Computed values

At the rev-vdW-DF2 level, orthorhombic Mn2FeNi [Cmmm, orthorhombic] (remark: doubtful) shows an average DOS within approximately ±0.4 eV of the Fermi level of 1.388 states/eV per atom, a spin polarization P close to the Fermi level of 21.25 % and a largest local spin magnetic moment μ_spin of 1.088 Bohr magnetons.
According to r²SCAN with HSE06 band edges, Zr on Si's site in Si2ON2 [Cmc21] has a ZPL energy for hole capture by the -2 charge state of 5.31 eV, a Franck–Condon relaxation energy on hole trapping by the -2 charge state of 2.95 eV, a free-to-bound emission peak (radiative hole capture, initial q = -2) of 2.36 eV and a FWHM at 300 K of the luminescence from hole capture by a centre of charge -2 of 1.01 eV.